| formula | symmetry | case | method | result |
|---|---|---|---|---|
| K2FeO4 | Pnma | - | Boltzmann equation in r2SCAN+U | mean phonon Γ/ω (r2SCAN+U, 300 K) 22.7 % |
| Ni₅O₇ | C2/m | temperature: 300 | Boltzmann equation in r2SCAN+U | mean phonon Γ/ω (r2SCAN+U, 300 K) 1.0 %; proportion of κ_lat due to intermode phonon tunnelling at 300 K (Boltzmann transport, r²SCAN+U) 2.22 % |
| AgMnP₂O₈ | P2₁/c | temperature: 300 | Boltzmann equation in r2SCAN+U | mean phonon Γ/ω (r2SCAN+U, 300 K) 1.4 %; proportion of κ_lat due to intermode phonon tunnelling at 300 K (Boltzmann transport, r²SCAN+U) 6.70 % |